DFT-PBEsol gives SrPdAg₄ (space group F4̄3m) a lowest zone-centre optic mode frequency (negative when imaginary) of 38.37 cm-1, an electron-phonon mass enhancement parameter λ of 0.310 and a mean free path of electrons at room temperature of 11.49 nm.